Task: estimate the PBEsol result for monoclinic digallium tritelluride (Cc).
Answer: conventional cell volume (20 atoms) 612.6 Å³

Task: estimate the PBEsol result for tetragonal YPt2SnP (P4/nmm).
Answer: conventional cell volume (Z = 2) 191.6 Å³ and volume per atom 19.16 Å³

Q: What does MACE-MPA-0 (machine-learned potential) give for triclinic Ba3B6Ge2O16 (P-1)?
A: The conventional cell volume (27 atoms) is 335.7 Å³.

Q: What does r2SCAN+D3(BJ) give for trigonal HfV2S6 (P-31m)?
A: The conventional cell volume (9 atoms) is 171.3 Å³ and the volume per atom is 19.03 Å³.

Task: estimate the r2SCAN+D3(BJ) result for monoclinic BiSb3S2Se4 (Pm).
Answer: conventional cell volume 271.3 Å³ and number of formula units Z 1

Task: estimate the rev-vdW-DF2 result for trigonal B2NP (P3m1).
Answer: conventional cell volume 132.2 Å³ and number of atoms in the cell 12

Task: estimate the PBEsol result for monoclinic Mg3BiClI2 (Pm).
Answer: conventional cell volume (7 atoms) 255.6 Å³

Task: estimate the r2SCAN+rVV10 result for orthorhombic Cu16Cd8Sn7ReTe16S16 (Fmm2).
Answer: conventional cell volume (256 atoms) 6354 Å³

Task: estimate the r²SCAN result for KPdAu3C6N6 (P312).
Answer: conventional cell volume 313.5 Å³, number of atoms in the cell 17 and volume per atom 18.44 Å³

Q: What does r2SCAN+rVV10 give for marcasite-type iron diselenide?
A: The conventional cell volume (6 atoms) is 97.83 Å³.

Q: What does PBEsol give for beta-lead difluoride?
A: The conventional cell volume is 204.6 Å³ and the number of atoms in the cell is 12.

Task: estimate the PBEsol result for tetragonal In2AlAsSb2 (I-4m2).
Answer: conventional cell volume (12 atoms) 366.6 Å³ and volume per atom 30.55 Å³

Q: What does PBE give for wurtzite-stannite Cu2MnSiS4?
A: The conventional cell volume is 299.0 Å³, the number of atoms in the cell is 16 and the volume per atom is 18.69 Å³.

Task: estimate the r²SCAN result for LaAu2CuGa2 (P-3m1).
Answer: conventional cell volume 118.5 Å³ and number of formula units Z 1

Q: What does LDA give for rhombohedral InAl3PSb3 (R3m)?
A: The conventional cell volume (hexagonal axes) is 658.2 Å³ and the number of atoms in the cell is 24.

Task: estimate the r²SCAN result for tetragonal BaMg2Ge2 (I4/mmm).
Answer: conventional cell volume (10 atoms) 247.2 Å³

Q: What does optPBE-vdW give for triclinic TeOF2 (P1)?
A: The conventional cell volume is 65.62 Å³ and the number of formula units Z is 1.

Task: estimate the MACE-MPA-0 (machine-learned potential) result for trigonal Ba2SrPb2Nb4O15 (P3m1).
Answer: conventional cell volume 350.2 Å³ and number of atoms in the cell 24

Task: estimate the r²SCAN result for hexagonal RbScBr3 (P63/mmc).
Answer: conventional cell volume (10 atoms) 317.5 Å³

Q: What does BLYP give for orthorhombic Cd3SSeTe (Imm2)?
A: The conventional cell volume is 309.0 Å³, the number of atoms in the cell is 12 and the volume per atom is 25.75 Å³.

Task: estimate the PET-OMat-S (machine-learned potential) result for B2 TmCd.
Answer: conventional cell volume 50.60 Å³ and number of atoms in the cell 2

Q: What does r²SCAN give for tetragonal Ca4AsPO (I4mm)?
A: The conventional cell volume is 309.8 Å³ and the number of formula units Z is 2.

Q: What does r²SCAN give for HfMo5Ga2 (P-4m2)?
A: The conventional cell volume (8 atoms) is 125.9 Å³ and the volume per atom is 15.74 Å³.

Q: What does MACE-MPA-0 (machine-learned potential) give for orthorhombic PbSn3Te4 (Cmmm)?
A: The conventional cell volume is 535.2 Å³ and the number of atoms in the cell is 16.

Task: estimate the r²SCAN result for hexagonal W3Ge2 (P63/mmc).
Answer: conventional cell volume (Z = 2) 157.4 Å³ and volume per atom 15.74 Å³

Task: estimate the r2SCAN+rVV10 result for Na2S (Pnma).
Answer: conventional cell volume (12 atoms) 249.8 Å³

Q: What does r²SCAN give for KZrSe2F (P21/m)?
A: The conventional cell volume (Z = 2) is 254.7 Å³.

Q: What does HSE06 give for tetragonal Ba2AgTl4Al3 (P-4m2)?
A: The conventional cell volume is 276.3 Å³ and the number of formula units Z is 1.

Q: What does r2SCAN+SOC give for orthorhombic Rb4PdPtH4 (Cmmm)?
A: The conventional cell volume (20 atoms) is 468.5 Å³.

Q: What does PET-OMat-S (machine-learned potential) give for TaAg (P4/mmm)?
A: The conventional cell volume (2 atoms) is 35.23 Å³.

Task: estimate the PBE+U result for orthorhombic KAgVO3 (Cmcm).
Answer: conventional cell volume (Z = 4) 378.0 Å³ and volume per atom 15.75 Å³

Q: What does r²SCAN give for cubic Sr3LaH9 (Pm-3m)?
A: The conventional cell volume (13 atoms) is 196.4 Å³ and the volume per atom is 15.11 Å³.